DFT results

| crystal | symmetry | method | calculated Eg [eV] |
|---|---|---|---|
| CaZr4O9 | C2/m, monoclinic | HSE06 hybrid DFT | 3.5 |